r2SCAN meta-GGA gives Cu2O (Pn-3m) a ΔH_f of -0.5 eV per atom. In experiments on it, the formation enthalpy is -166.7 kJ/mol (cubic, 298 K). strained cells' levels (r2SCAN, without spin-orbit coupling) gives Ga₆LiSi (Imm2, no. 44) a DP constant for holes of 1.0 eV. r2SCAN meta-GGA predicts that Pd₂RhMg₃Y₃ (P6̄2m, no. 189) has a N(E_F) of 0.59 per eV per atom. HSE06 hybrid DFT gives CrCl₃·6H₂O (C2/c, no. 15) a max abs(m) in Cr atomic spheres of 2.49 Bohr magnetons. r2SCAN+rVV10 predicts that Al3Sc(111) on CaF2(110) (fluorite structure) (remark: this method failed a lab check: a work of adhesion's change between two substrates) has an ideal work of separation of 0.57 J/m2, a metal–substrate work of adhesion W_a (not exceeding 2σ_metal) of 0.57 J/m2 and a Young–Dupré contact angle of 128 deg. r2SCAN meta-GGA gives Rh₃Sc₂O₈ (C2/m, no. 12) an average Sc Bader charge of 2.12 e, an average Rh Bader charge of 1.46 e and an average O Bader charge of -1.08 e. r2SCAN+rVV10 predicts that SiO(SO3) (P21/c) has a ΔH_f of -2.0 eV per atom. r2SCAN meta-GGA predicts that NiCaH₃ (Pm3̄m, no. 221) has a second-order elastic constant C11 of 178 GPa, a second-order elastic constant C12 of 62.6 GPa and a second-order elastic constant C44 of 62.5 GPa. PET-OMat-S (machine-learned potential) gives Zn₈Mg (I4/mmm, no. 139) a volume per atom of 16 Å³ per atom. DFT-LDA predicts that N₂SeS₂O₂ (C2/c, no. 15) (external pressure of 2 GPa) has a lowest zone-centre optic mode frequency (negative when imaginary) of 54.25 cm^-1. MPB, on r2SCAN with the gap of G0W0@r2SCAN gives SrLaAl3O7 (Cmm2) (gap: G0W0) a shortest wavelength with anomalous dispersion in a waveguide of 586 nm. r2SCAN meta-GGA predicts that Cu₅Pd₆Fe (Cmmm, no. 65) has an average Fe Bader charge of 0.85 e, an average Pd Bader charge of -0.33 e and an average Cu Bader charge of 0.23 e. r2SCAN+rVV10 predicts that BaP (Pbca, no. 61) has a calculated direct band gap of 0.95 eV. r2SCAN meta-GGA predicts that La8Bi5Te (I-4) has a modulus of rigidity of 25 GPa and a Young's modulus (Y) of 64 GPa. r2SCAN meta-GGA predicts that Zr₃Te (I4̄, no. 82) has a centroid of the Zr-projected phonon DOS of 146 cm^-1 and a centroid of the Te-projected phonon DOS of 138 cm^-1. r2SCAN meta-GGA gives AuPd₄Nb (C2/m, no. 12) a second-order elastic constant C46 of -28.8 GPa. r2SCAN meta-GGA gives ordered SrGa₁.₅Al₂.₅ (P4̄m2, no. 115) a basal-plane ρ_e-ph at 300 K of 17.63 μΩ·cm, a ρ_ph(300 K) along c of 90.88 μΩ·cm, an electron-phonon mass enhancement parameter λ of 0.355 and a mean free path of electrons at 300 K of 10.24 nm. r2SCAN meta-GGA predicts that Al₄Pd₄La₃ (Immm, no. 71) has an optical reflectivity R at 450 nm of 52 %, an optical reflectivity R at 550 nm of 52 %, an optical reflectivity R at 633 nm of 55 % and an optical reflectivity R at 650 nm of 56 %. r2SCAN+rVV10 gives La3MnS6 (Cmc21) (at 300 K) a third-order force as a percentage of the second-order force for classical thermal displacements of 22, a % of heat-carrying phonon scattering from 4ph processes of 5 and a coherences' conductivity κ_C as a percentage of total lattice thermal conductivity of 12. r2SCAN+rVV10 gives Au (100) [Fm3̄m]/Bi₂In₄S₉ (100) [P2₁/m] (remark: this method failed a lab check: work of separation) an ideal work of separation of 0.61 J/m2. r2SCAN+rVV10 gives InN (112̄0) [P6₃mc]/CrN (100) [Fm3̄m] an ideal work of separation of 1.66 J/m2, a minimum distance across the interface d_min of 2.07 Å and an interface dipole (ID) of 0.53 eV. r2SCAN+rVV10 gives a hole trapped by its own lattice distortion in ScAsS₃ (Pnma, no. 62) (remark: no self-trapped carrier was found) a self-trapping energy E_ST of 0.00 eV. PET-OMat-S (machine-learned potential) gives Ga₅N₂PAs₂ (R3m, no. 160) (-2.4% biaxial strain parallel to (0001), zero out-of-plane strain) an elastic strain energy of 12.49 meV per atom and an average in-plane stress (tensile positive) of -4.857 GPa. r2SCAN+rVV10 predicts that Zr2Co2SnTe (Pmc21) (remark: without scattering by electrons or spins; metallic, and in good metals electrons carry most of the heat; the lattice part leaves out scattering by electrons, so may be too high) has a κ_L along a at 300 K (BTE, r2SCAN) of 4.24 W/m-K, a κ_ph(300 K) parallel to b from the Peierls–Boltzmann equation at the r²SCAN level of 3.99 W/m-K, a lattice thermal conductivity along [001] at 300 K obtained by solving the BTE with r2SCAN force constants of 4.28 W/m-K, an average LTC at 300 K excluding isotope scattering, from r2SCAN Boltzmann transport calculations of 4.21 W/m-K and a κ_L along the highest-κ direction at 300 K (r2SCAN, BTE) of 4.28 W/m-K.